DFT results

We ran r²SCAN on Ni2CoAl in I4/mmm and found that its E_f is -0.31 eV atom⁻¹.

We ran r²SCAN on orthorhombic Sc-Mg-Nb compound Sc2MgNb in Cmmm, orthorhombic and found that its E_f is 0.05 eV atom⁻¹.